Y$_4$Fe$_4$Co$_{12}$B$_3$C (P$\bar{6}$m2) | r2SCAN | PDOS(E$_F$) of yttrium 4d orbitals per eV per atom of Y 0.34 | PDOS(E$_F$) of iron 3d orbitals per eV per atom of Fe 0.44 | PDOS(E$_F$) of cobalt 3d orbitals per eV per atom of Co 1.17 | PDOS(E$_F$) of boron 2p orbitals per eV per atom of B 0.18 | PDOS(E$_F$) of carbon 2p orbitals per eV per atom of C 0.20